First-principles data

Crystal & Symmetry & Method & Result \\
\hline
Zr$_{2}$Ni$_{2}$Sn & Cmmm, #65 & LDA & volume of the conventional unit cell 166.4 Å³; number of formula units Z 2; volume per atom 16.64 Å³ \\
GeIr$_{2}$O$_{5}$ & P1, #1 & r2SCAN & volume of the conventional unit cell 845.6 Å³; number of atoms in the cell 80 \\
TaMo$_{3}$ & Immm, #71 & MACE-MPA-0 (machine-learned potential) & volume of the conventional unit cell (Z = 2) 130.1 Å³ \\
BaGeN$_{2}$ & P4/nmm, #129 & MS1 & volume of the conventional unit cell (Z = 2) 124.9 Å³ \\
Na$_{4}$Cd$_{4}$P$_{2}$BiSb & Pm, #6 & PET-OMat-S (machine-learned potential) & volume of the conventional unit cell (Z = 1) 313.6 Å³; volume per atom 26.14 Å³ \\
Cu2O(SO4) & C2/m & r2SCAN & volume of the conventional unit cell 381.1 Å³; number of formula units Z 4; volume per atom 11.91 Å³ \\
Rb$_{2}$I$_{2}$BrCl & Cm, #8 & r2SCAN & volume of the conventional unit cell 525.3 Å³; number of formula units Z 2 \\
Na$_{3}$MoO$_{5}$ & P4$_{2}$/ncm, #138 & r²SCAN+U & volume of the conventional unit cell 547.2 Å³; number of atoms in the cell 36 \\